Calculated properties

## Zr4C3Bi [P63/mmc, No. 194]
a learned potential, harmonic, at constant volume, without any electrons' part, on a structure that the potential relaxed and DFT didn't results
harmonic heat capacity at 298 K by a learned potential: 160.8 J/(mol K)

## BeHf6I12 [R-3], element: Be
a learned potential, harmonic, at constant volume, on a structure that the potential relaxed and DFT didn't results
harmonic heat capacity at 298 K by a learned potential: 450 J/(mol K)

## Ba3Mo2O9 [R-3c, No. 167]
a learned potential, harmonic, at constant volume, without any electrons' part, on a structure that the potential relaxed and DFT didn't results
harmonic heat capacity at 298 K by a learned potential: 274 J/(mol K)

## BSF7 [P213]
a learned potential, harmonic, at constant volume, without any electrons' part, on a structure that the potential relaxed and DFT didn't results
harmonic heat capacity at 298 K by a learned potential: 153.9 J/(mol K)

## La3NdNi2Ti2O12 [P-1, No. 2]
a learned potential, harmonic, at constant volume, without any electrons' part, on a structure that the potential relaxed and DFT didn't results
harmonic heat capacity at 298 K by a learned potential: 396 J/(mol K)

## Sc2Ta2Fe3Ge [Pn-3m], element: Ge
a learned potential, harmonic, at constant volume, on a structure that the potential relaxed and DFT didn't results
harmonic heat capacity at 298 K by a learned potential: 186.4 J/(mol K)

## CuNbO4 [I4/mcm, No. 140]
PET-MAD, harmonic, at constant volume, on a structure that the potential relaxed and DFT didn't results
harmonic heat capacity at 298 K by a learned potential: 109.8 J/(mol K)

## Y6O8(O2) [C2/m, No. 12]
PET-MAD, harmonic, at constant volume, on a structure that the potential relaxed and DFT didn't results
harmonic heat capacity at 298 K by a learned potential: 320 J/(mol K)

## CaMo3P [P-3m1, No. 164]
PET-MAD, harmonic, at constant volume, on a structure that the potential relaxed and DFT didn't results
harmonic heat capacity at 298 K by a learned potential: 116.5 J/(mol K)

## Hg3BeS4 [Pmn21, No. 31]
PET-MAD, harmonic, at constant volume, on a structure that the potential relaxed and DFT didn't results
harmonic heat capacity at 298 K by a learned potential: 178.4 J/(mol K)

## Zr2SnC MAX phase [P63/mmc], element: C
a learned potential, harmonic, at constant volume, without any electrons' part, on a structure that the potential relaxed and DFT didn't results
harmonic heat capacity at 298 K by a learned potential: 84.4 J/(mol K)

## Ca2CdAs2 [Cmc21, No. 36], element: Cd
a learned potential, harmonic, at constant volume, without any electrons' part, on a structure that the potential relaxed and DFT didn't results
harmonic heat capacity at 298 K by a learned potential: 119.0 J/(mol K)

## ordered Mg0.6Cd0.4O [P21/m, No. 11]
PET-MAD, harmonic, at constant volume, on a structure that the potential relaxed and DFT didn't results
harmonic heat capacity at 298 K by a learned potential: 39.8 J/(mol K)

## La2Cd14Ga3 [R-3m, No. 166], element: La
a learned potential, harmonic, at constant volume, without any electrons' part, on a structure that the potential relaxed and DFT didn't results
harmonic heat capacity at 298 K by a learned potential: 464 J/(mol K)

## MoCoPd3P5 [P21, No. 4]
a learned potential, harmonic, at constant volume, without any electrons' part, on a structure that the potential relaxed and DFT didn't results
harmonic heat capacity at 298 K by a learned potential: 217 J/(mol K)

## RhB [F-43m]
a learned potential, harmonic, at constant volume, without any electrons' part, on a structure that the potential relaxed and DFT didn't results
harmonic heat capacity at 298 K by a learned potential: 37.4 J/(mol K)

## TmZr2Te3 [P-62m, No. 189], element: Te
a learned potential, harmonic, at constant volume, on a structure that the potential relaxed and DFT didn't results
harmonic heat capacity at 298 K by a learned potential: 144.0 J/(mol K)

## BaYNiO4 [Pnma, No. 62]
PET-OMat, harmonic, at constant volume, on a structure that the potential relaxed and DFT didn't results
harmonic heat capacity at 298 K by a learned potential: 149.8 J/(mol K)

## tetragonal YOF
a learned potential, harmonic, at constant volume, on a structure that the potential relaxed and DFT didn't results
harmonic heat capacity at 298 K by a learned potential: 61.2 J/(mol K)

## CaMgGe2 [Pnma]
PET-MAD, harmonic, at constant volume, on a structure that the potential relaxed and DFT didn't results
harmonic heat capacity at 298 K by a learned potential: 94.0 J/(mol K)

## La2Mg3N4 [P21/m, No. 11]
PET-MAD, harmonic, at constant volume, on a structure that the potential relaxed and DFT didn't results
harmonic heat capacity at 298 K by a learned potential: 182.7 J/(mol K)

## Na8LiAl3F18 [P3, No. 143]
a learned potential, harmonic, at constant volume, without any electrons' part, on a structure that the potential relaxed and DFT didn't results
harmonic heat capacity at 298 K by a learned potential: 615 J/(mol K)

## Al2HfS5 [I-4m2, No. 119]
PET-MAD, harmonic, at constant volume, on a structure that the potential relaxed and DFT didn't results
harmonic heat capacity at 298 K by a learned potential: 174.4 J/(mol K)

## SnNbF6 [C2/m, No. 12]
PET-OMat, harmonic, at constant volume, on a structure that the potential relaxed and DFT didn't results
harmonic heat capacity at 298 K by a learned potential: 176.0 J/(mol K)

## Al8Hf3N12 [P31m, No. 157]
a learned potential, harmonic, at constant volume, without any electrons' part, on a structure that the potential relaxed and DFT didn't results
harmonic heat capacity at 298 K by a learned potential: 375 J/(mol K)

## Pr3HfAs2F7 [P-3, No. 147]
a learned potential, harmonic, at constant volume, on a structure that the potential relaxed and DFT didn't results
harmonic heat capacity at 298 K by a learned potential: 290 J/(mol K)

## Ni2WAl [P-1, No. 2]
PET-MAD, harmonic, at constant volume, on a structure that the potential relaxed and DFT didn't results
harmonic heat capacity at 298 K by a learned potential: 91.2 J/(mol K)

## Gd2NbO5 [C2/m, No. 12]
PET-OMat, harmonic, at constant volume, on a structure that the potential relaxed and DFT didn't results
harmonic heat capacity at 298 K by a learned potential: 163.2 J/(mol K)

## YCuAlP [P-4m2, No. 115]
PET-MAD, harmonic, at constant volume, on a structure that the potential relaxed and DFT didn't results
harmonic heat capacity at 298 K by a learned potential: 91.2 J/(mol K)

## GdCuO3 [R-3c, No. 167]
a learned potential, harmonic, at constant volume, without any electrons' part, on a structure that the potential relaxed and DFT didn't results
harmonic heat capacity at 298 K by a learned potential: 100.5 J/(mol K)

## Hf3P4 [P4/nmm, No. 129]
PET-MAD, harmonic, at constant volume, on a structure that the potential relaxed and DFT didn't results
harmonic heat capacity at 298 K by a learned potential: 156.1 J/(mol K)

## Sr2GeO3 [P21/c]
PET-MAD, harmonic, at constant volume, on a structure that the potential relaxed and DFT didn't results
harmonic heat capacity at 298 K by a learned potential: 127.2 J/(mol K)